intermetallic CaHg₂Cd (Fm3̄m, No. 225) was studied in r2SCAN+rVV10, with independent particles, where its film's extinction coefficient k at 248 nm equals 2.15 and its film's refractive index n at 248 nm equals 0.76.

strontium copper arsenide (Sr₃Cu₄As₄) (Immm, No. 71) was studied in r2SCAN, with independent particles, where its film's extinction coefficient k at 248 nm equals 2.03 and its film's refractive index n at 248 nm equals 2.09.

Within r2SCAN with the gap of HSE06, with independent particles, bismuth rhodium oxide (BiRhO₃) (Pnma, No. 62) is found to have a film's extinction coefficient k at 248 nm of 1.02 and a film's refractive index n at 248 nm of 2.91.